At the DFT-r2SCAN level, Sr3ZnAl4 (space group #59) shows a plasma energy ħω_p of 2.34 eV, a root-mean-square Fermi velocity of 5.14 ×10⁵ m/s, a ρλ of 51.1 ×10⁻¹⁶ Ω m², a smallest principal plasma frequency of 1.28 eV, a plasma frequency along the direction where it is highest of 3.15 eV and a figure of merit ρλ along the optimal transport axis of 37.3 ×10⁻¹⁶ Ω m².
According to DFT-r2SCAN, Ag3ZnGa7 (space group C2/m) has a plasma energy ħω_p of 6.17 eV, a root-mean-square Fermi velocity of 9.42 ×10⁵ m/s, a ρλ of 12.8 ×10⁻¹⁶ Ω m², a smallest principal plasma frequency of 5.57 eV, a plasma frequency along the direction where it is highest of 6.74 eV and a figure of merit ρλ along the optimal transport axis of 11.1 ×10⁻¹⁶ Ω m².
At the DFT-r2SCAN level, Co2ZnSn (space group #225) shows a plasma energy ħω_p of 4.53 eV, a root-mean-square Fermi velocity of 5.13 ×10⁵ m/s and a ρλ of 13.2 ×10⁻¹⁶ Ω m².
At the r²SCAN+rVV10 level, Au2TeS (space group #8) shows a plasma energy ħω_p of 1.02 eV, a root-mean-square Fermi velocity of 3.39 ×10⁵ m/s, a ρλ of 176 ×10⁻¹⁶ Ω m², a smallest principal plasma frequency of 0.51 eV, a plasma frequency along the direction where it is highest of 1.26 eV and a figure of merit ρλ along the optimal transport axis of 123 ×10⁻¹⁶ Ω m².
According to r²SCAN+rVV10, Ac2RhCl (space group #166) has a plasma energy ħω_p of 2.06 eV, a root-mean-square Fermi velocity of 5.21 ×10⁵ m/s, a ρλ of 62.5 ×10⁻¹⁶ Ω m², a smallest principal plasma frequency of 0.61 eV, a plasma frequency along the direction where it is highest of 2.48 eV and a figure of merit ρλ along the optimal transport axis of 43.2 ×10⁻¹⁶ Ω m².
According to r²SCAN+rVV10, La6BiAs3P2 (space group #12) has a plasma energy ħω_p of 0.81 eV, a root-mean-square Fermi velocity of 3.79 ×10⁵ m/s, a ρλ of 299 ×10⁻¹⁶ Ω m², a smallest principal plasma frequency of 0.74 eV, a plasma frequency along the direction where it is highest of 0.89 eV and a figure of merit ρλ along the optimal transport axis of 237 ×10⁻¹⁶ Ω m².
At the DFT-r2SCAN level, LaY2Zr (space group #160) shows a plasma energy ħω_p of 2.66 eV, a root-mean-square Fermi velocity of 2.85 ×10⁵ m/s, a ρλ of 21.5 ×10⁻¹⁶ Ω m², a smallest principal plasma frequency of 1.54 eV, a plasma frequency along the direction where it is highest of 3.07 eV and a figure of merit ρλ along the optimal transport axis of 16.6 ×10⁻¹⁶ Ω m².
At the DFT-r2SCAN level, V2MnCoIr2Al2 (space group #115) shows a plasma energy ħω_p of 3.25 eV, a root-mean-square Fermi velocity of 3.34 ×10⁵ m/s, a ρλ of 16.2 ×10⁻¹⁶ Ω m², a smallest principal plasma frequency of 3.06 eV, a plasma frequency along the direction where it is highest of 3.34 eV and a figure of merit ρλ along the optimal transport axis of 15.1 ×10⁻¹⁶ Ω m².
According to DFT-r2SCAN, Hf2ZrTaCo8 (space group #160) has a plasma energy ħω_p of 2.57 eV, a root-mean-square Fermi velocity of 2.30 ×10⁵ m/s, a ρλ of 18.5 ×10⁻¹⁶ Ω m², a smallest principal plasma frequency of 2.21 eV, a plasma frequency along the direction where it is highest of 2.73 eV and a figure of merit ρλ along the optimal transport axis of 16.3 ×10⁻¹⁶ Ω m².
At the DFT-r2SCAN level, SrIrPdGaSn (space group #129) shows a plasma energy ħω_p of 4.55 eV, a root-mean-square Fermi velocity of 5.82 ×10⁵ m/s, a ρλ of 14.4 ×10⁻¹⁶ Ω m², a smallest principal plasma frequency of 3.22 eV, a plasma frequency along the direction where it is highest of 5.09 eV and a figure of merit ρλ along the optimal transport axis of 11.5 ×10⁻¹⁶ Ω m².
According to DFT-r2SCAN, TiV2Cr2 (space group #63) has a plasma energy ħω_p of 3.62 eV, a root-mean-square Fermi velocity of 2.63 ×10⁵ m/s, a ρλ of 10.9 ×10⁻¹⁶ Ω m², a smallest principal plasma frequency of 2.55 eV, a plasma frequency along the direction where it is highest of 4.52 eV and a figure of merit ρλ along the optimal transport axis of 6.47 ×10⁻¹⁶ Ω m².
According to DFT-r2SCAN, Sr2Pd3ZnAs4 (space group #115) has a plasma energy ħω_p of 3.70 eV, a root-mean-square Fermi velocity of 6.37 ×10⁵ m/s, a ρλ of 23.5 ×10⁻¹⁶ Ω m², a smallest principal plasma frequency of 2.29 eV, a plasma frequency along the direction where it is highest of 4.24 eV and a figure of merit ρλ along the optimal transport axis of 18.1 ×10⁻¹⁶ Ω m².